{"formula": "beta-gallium oxide (Ga2O3)", "xc": "r2SCAN", "Cv(50 K) [J/(mol K)]": 9.5, "Cv(100 K) [J/(mol K)]": 33.5, "Cv(200 K) [J/(mol K)]": 70.0, "Cv(298 K) [J/(mol K)]": 91.0, "Cv(600 K) [J/(mol K)]": 114.0, "Cv(1000 K) [J/(mol K)]": 120.5, "observed": "heat capacity = 91.8 J/(mol K) (298 K)"}
{"formula": "ZnPd2Zr3", "sg": "No. 123", "xc": "r2SCAN", "formation energy relative to the convex hull [meV atom⁻¹]": 75, "cohesive energy per atom [eV per atom]": 4.94, "density of states at the Fermi energy [per eV per atom]": 0.90, "bare electronic specific heat coefficient γ [mJ/(mol K²)]": 12.66, "crystallographic density Dx [g/cm3]": 8.27}
{"formula": "Li5Na", "sg": "No. 189", "xc": "PBEsol", "linear CTE α_avg (300 K) [×10⁻⁶ K⁻¹]": 39.93, "mode-averaged Grüneisen parameter at T = 300 K": 0.871, "CP(T = 300 K) [J/(mol K)]": 144.90, "298.15 K entropy [J/(mol K)]": 182.40}
{"formula": "NbSrNO2", "sg": "No. 99", "xc": "PBEsol", "lowest zone-center optical phonon frequency (negative if imaginary) [cm⁻¹]": 128.5, "mode-averaged Grüneisen parameter at T = 300 K": -0.128, "CP(T = 300 K) [J/(mol K)]": 99.45, "298.15 K entropy [J/(mol K)]": 114.90}
{"formula": "InPd2Mg6", "sg": "No. 71", "xc": "r2SCAN", "formation energy relative to the convex hull [meV atom⁻¹]": 21, "cohesive energy per atom [eV per atom]": 2.70, "density of states at the Fermi energy [per eV per atom]": 0.32, "bare electronic specific heat coefficient γ [mJ/(mol K²)]": 6.84, "crystallographic density Dx [g/cm3]": 4.31}
{"formula": "TiGaBa3N4", "sg": "No. 15", "xc": "PET-MAD, harmonic, at constant volume, on a structure that the potential relaxed and DFT didn't", "harmonic heat capacity at 298 K by a learned potential [J/(mol K)]": 188.1}
{"formula": "Ru2Co2Ni", "sg": "P2/m", "xc": "PBEsol+DMFT", "Sommerfeld coefficient γ [mJ/(mol K²)]": 63.20}
{"formula": "Co3Ge7", "sg": "No. 229", "xc": "r2SCAN", "formation energy relative to the convex hull [meV atom⁻¹]": 102, "cohesive energy per atom [eV per atom]": 4.09, "density of states at the Fermi energy [per eV per atom]": 0.17, "bare electronic specific heat coefficient γ [mJ/(mol K²)]": 4.1, "crystallographic density Dx [g/cm3]": 7.90}
{"formula": "Ca2Ag2In", "sg": "P4/mbm", "xc": "r2SCAN", "formation energy relative to the convex hull [meV atom⁻¹]": 38, "cohesive energy per atom [eV per atom]": 2.84, "density of states at the Fermi energy [per eV per atom]": 0.52, "bare electronic specific heat coefficient γ [mJ/(mol K²)]": 6.15, "crystallographic density Dx [g/cm3]": 5.43}
{"formula": "AlSiCN", "sg": "P3m1", "xc": "r2SCAN", "Cv(50 K) [J/(mol K)]": 1.2, "Cv(100 K) [J/(mol K)]": 10.0, "Cv(200 K) [J/(mol K)]": 35.6, "Cv(298 K) [J/(mol K)]": 56.4, "Cv(600 K) [J/(mol K)]": 84.4, "Cv(1000 K) [J/(mol K)]": 93.6}
{"formula": "Cu3Au-type Ni3Pt", "case": "(110) in-plane biaxial strain of -2%", "xc": "PBEsol+DMFT", "Sommerfeld coefficient γ [mJ/(mol K²)]": 37.944}
{"formula": "C6H6N4S2", "sg": "No. 14", "xc": "r2SCAN+rVV10", "Cv(50 K) [J/(mol K)]": 43, "Cv(100 K) [J/(mol K)]": 81, "Cv(200 K) [J/(mol K)]": 144, "Cv(298 K) [J/(mol K)]": 198, "Cv(600 K) [J/(mol K)]": 302, "Cv(1000 K) [J/(mol K)]": 364}